Computed values

When AlAg6F8 in P-3m1, trigonal is calculated with r²SCAN, the interband ε2 (0.5 eV) is 0.03, the interband ε2 (0.75 eV) is 0.45, the interband ε2 (1 eV) is 2.9, the interband ε2 (1.25 eV) is 1.7, the interband ε2 (1.5 eV) is 0.61 and the interband ε2 (2 eV) is 0.32.
We ran r²SCAN on AgHfY2 in P4/mmm, tetragonal and found that its interband ε2 (0.5 eV) is 27, its interband ε2 (0.75 eV) is 30, its interband ε2 (1 eV) is 40, its interband ε2 (1.25 eV) is 39, its interband ε2 (1.5 eV) is 30 and its interband ε2 (2 eV) is 18.
When AlIn4Zn3Sr2 in P-4m2, tetragonal is calculated with r²SCAN, the interband ε2 (0.5 eV) is 45, the interband ε2 (0.75 eV) is 23, the interband ε2 (1 eV) is 12, the interband ε2 (1.25 eV) is 12, the interband ε2 (1.5 eV) is 18 and the interband ε2 (2 eV) is 24.
When GdMg2 in Fd-3m is calculated with r²SCAN, the interband ε2 (3 eV) is 10 and the interband ε2 (5 eV) is 6.8.
We ran r²SCAN on Ga3ZnY2 in Fmmm, orthorhombic and found that its interband ε2 (3 eV) is 14 and its interband ε2 (5 eV) is 9.3.
We ran r²SCAN on ZrTi2Nb in P4/mmm and found that its interband ε2 (3 eV) is 16 and its interband ε2 (5 eV) is 11.
We ran r²SCAN on Ca9In4H in I4/m and found that its interband ε2 (0.5 eV) is 33, its interband ε2 (0.75 eV) is 24, its interband ε2 (1 eV) is 33, its interband ε2 (1.25 eV) is 26, its interband ε2 (1.5 eV) is 20 and its interband ε2 (2 eV) is 13.
We ran r²SCAN on Zr3As2P in P-3m1 and found that its interband ε2 (0.5 eV) is 70, its interband ε2 (0.75 eV) is 30, its interband ε2 (1 eV) is 17, its interband ε2 (1.25 eV) is 12, its interband ε2 (1.5 eV) is 9.2 and its interband ε2 (2 eV) is 9.9.